Computed values

Q: What does PBEsol give for Sc₂AsSe in Pmmn?
A: The unit cell volume is 158.2 Å³ and the number of atoms in the cell is 8.

Q: What does PBE give for B1 GaN?
A: The unit cell volume is 77.86 Å³, the number of atoms in the cell is 8 and the volume per atom is 9.732 Å³.

Q: What does PBE give for Ba₂SiO₃S in Cmc2₁?
A: The cell volume V (Z = 4) is 601.4 Å³.

Q: What does PBEsol give for NaHV₂O₆ in R3?
A: The volume of the unit cell (hexagonal axes) is 323.0 Å³ and the number of atoms in the cell is 30.

Q: What does r2SCAN+rVV10 give for CuIn₃P₂S₂ in P-4m2?
A: The cell volume (Z = 1) is 185.4 Å³ and the volume per atom is 23.18 Å³.

Q: What does r²SCAN give for CaNi₄Sn₂ in I4/mcm?
A: The unit-cell volume (28 atoms) is 455.3 Å³.

Q: What does PBEsol give for Rb₃K₂CuAsP in R3m?
A: The unit cell volume (hexagonal axes) is 742.9 Å³, the number of atoms in the cell is 24 and the volume per atom is 30.96 Å³.

Task: estimate the rev-vdW-DF2 result for SnSb₄Se₇ in P-3m1.
Answer: unit cell volume 324.5 Å³ and number of formula units Z 1

Task: estimate the PET-MAD-S 1.6 (machine-learned potential) result for Ga5As2Sb3 in R3m.
Answer: unit cell volume (hexagonal axes) 793.6 Å³ and number of formula units Z 3

Task: estimate the SCAN+rVV10 result for YAg₄Al in F-43m.
Answer: unit-cell volume 453.0 Å³, number of formula units Z 4 and volume per atom 18.88 Å³

Task: estimate the r2SCAN+rVV10 result for VNBr₂ in C2/m.
Answer: unit cell volume (16 atoms) 362.7 Å³

Q: What does r2SCAN+rVV10 give for C₁₅H₁₅MnN₅O₄ in P-1?
A: The unit cell volume (80 atoms) is 752.0 Å³.